{"compound": "(112)-oriented Ba2AgGa7 surface", "space_group": "No. 115", "method": "r2SCAN meta-GGA", "surface energy per unit area [J m⁻²]": 0.74}
{"compound": "NaTi2O4(OH) in bilayer form", "method": "r2SCAN+rVV10", "work of separation W_sep [J m⁻²]": 0.484, "shear stiffness K_s [GPa/nm]": 22.1, "vertical gap between the layers' outermost atomic centres [Å]": 1.459}
{"compound": "Sr4RhTaO8", "space_group": "Cmmm", "system": "electrons", "method": "r2SCAN + spin-orbit coupling", "peak thermoelectric power factor per relaxation time at 300 K [×10¹⁰ W/(m K² s)]": 8.9, "peak thermoelectric power factor per relaxation time at 600 K [×10¹⁰ W/(m K² s)]": 17, "peak thermoelectric power factor per relaxation time at 900 K [×10¹⁰ W/(m K² s)]": 28}
{"compound": "Ba3SrN2F2", "space_group": "No. 8", "method": "r2SCAN meta-GGA", "remark": "signs depend on the cell's orientation", "linear EO (Pockels) coefficient r42 [pm/V]": 14.8, "linear EO (Pockels) coefficient r33 [pm/V]": -10.4, "linear EO (Pockels) coefficient r23 [pm/V]": 8.03, "linear EO (Pockels) coefficient r21 [pm/V]": -6.82, "linear EO (Pockels) coefficient r62 [pm/V]": -5.11, "linear EO (Pockels) coefficient r53 [pm/V]": -4.46}
{"compound": "Hf4PtS6Se4", "space_group": "No. 156", "method": "HSEsol", "computed direct gap E_g,dir [eV]": 1.762}
{"compound": "Sc2RuIr", "space_group": "No. 225", "method": "DFT (PBEsol)", "volume per atom [Å³/atom]": 16.0}
{"compound": "La2CuTiS5", "space_group": "No. 36", "method": "HSE06 hybrid DFT", "computed band-gap energy [eV]": 1.38}
{"compound": "CsAg2AsO4", "space_group": "I-42m", "method": "r2SCAN + spin-orbit coupling", "hole-band spin splitting [meV]": 0.00, "CB spin splitting [meV]": 0.00}